Within PET-OMat-S (machine-learned potential), fluorite-type SrF₂ is found to have a unit cell volume of 201.8 Å³ and a number of formula units Z of 4.

tetragonal SrC₂ (I4/mmm, #139) was studied in GGA-PBEsol, where its cell volume (Z = 2) equals 110.8 Å³.

Within r²SCAN, Nb5Co4Ru2Pt (Imm2) is found to have a volume of the unit cell of 345.5 Å³ and a number of atoms in the cell of 24.

tetragonal PbHfO₃ (P4mm, #99) was studied in GGA-PBE, where its cell volume equals 71.90 Å³ and its number of atoms in the cell equals 5.

CaCdCl4 (C2/m) was studied in SevenNet-0+D3(BJ) (machine-learned potential), where its conventional cell volume (12 atoms) equals 311.4 Å³.

orthorhombic Co₄Ni (Immm, #71) was studied in GGA-PBEsol, where its cell volume equals 104.0 Å³ and its number of atoms in the cell equals 10.

Within HSE, monoclinic Pb₁₅ZnS₃₂ (C2, #5) is found to have a cell volume (Z = 2) of 2283 Å³.

Within r2SCAN+rVV10, BiSn3Se6 (P21/m) is found to have a unit cell volume of 552.2 Å³ and a number of formula units Z of 2.

monoclinic HfZr₂N₃ (P2₁/m, #11) was studied in WC, where its unit cell volume (Z = 2) equals 141.2 Å³.

tetragonal InPS₄ (I4̄, #82) was studied in optB88-vdW, where its volume of the unit cell equals 294.8 Å³ and its number of atoms in the cell equals 12.

Within r²SCAN, rhombohedral ZrRu₄Ga₃ (R3̄m, #166) is found to have a unit-cell volume (hexagonal axes, 24 atoms) of 346.3 Å³ and a volume per atom of 14.43 Å³.

Within r2SCAN+SOC, cubic KMgRhH₆ (F4̄3m, #216) is found to have a volume of the conventional unit cell (Z = 4) of 374.5 Å³.

Nb3GeC (Cmcm) was studied in GGA-PBEsol, where its cell volume V (Z = 4) equals 288.9 Å³.

Within GGA-PBE, monoclinic Ga₂AlInSe₆ (Cm, #8) is found to have a cell volume V (20 atoms) of 533.1 Å³ and a volume per atom of 26.65 Å³.

tetragonal BaMgSe₂ (P4/mmm, #123) was studied in vdW-DF3-opt1, where its unit cell volume (Z = 1) equals 118.3 Å³ and its volume per atom equals 29.57 Å³.

Within GGA-PBEsol, orthorhombic GaAlAs₂ (Pmn2₁, #31) is found to have a unit-cell volume of 182.0 Å³, a number of atoms in the cell of 8 and a volume per atom of 22.75 Å³.